{"compound": "AgPS3", "space_group": "C2/m", "method": "PBE+D3(BJ)", "volume of the conventional unit cell (Z = 4) [Å³]": 404.0}
{"compound": "BiSbSTe2", "space_group": "R3m", "method": "PBE+D3(BJ)", "volume of the conventional unit cell (hexagonal axes) [Å³]": 443.4, "number of atoms in the cell": 15}